cesium copper plutonium oxide (Cs$_{2}$Cu$_{2}$PuO$_{6}$) in C2/m, No. 12 by r2SCAN+U => DOS spin polarization at E$_{F}$ 100 %